DFT results

With PET-MAD-S 1.6+D3(BJ) (machine-learned potential), we obtain for Al3In5Ga2As10 (Pm) a volume of the conventional unit cell of 503.1 Å³, a number of formula units Z of 1 and a volume per atom of 25.16 Å³. Calculations on Co1 Cr2 Ga1 (Fm-3m, cubic) with PBE yield a volume of the conventional unit cell (Z = 4) of 206.4 Å³. Calculations on α-MnMoO4 (C2/m, monoclinic) with LAK yield a volume of the conventional unit cell (48 atoms) of 691.7 Å³. Calculations on Bi2 Cs1 Rb1 Sr2 (P4mm, tetragonal) with vdW-DF3-opt1 yield a volume of the conventional unit cell (6 atoms) of 279.1 Å³. Calculations on Hg6 S1 Se1 Te4 (C2, monoclinic) with PET-MAD-S 1.6 (machine-learned potential) yield a volume of the conventional unit cell (Z = 2) of 752.9 Å³. With HSE06, we obtain for RbLuHfO4 (P21/m) a volume of the conventional unit cell of 252.7 Å³ and a number of atoms in the cell of 14. With r2SCAN, we obtain for β-ZrSi a volume of the conventional unit cell of 140.9 Å³ and a number of atoms in the cell of 8. Calculations on Ag1 Ga2 Rh2 (P4/mbm, tetragonal) with r2SCAN yield a volume of the conventional unit cell (Z = 2) of 147.7 Å³ and a volume per atom of 14.77 Å³.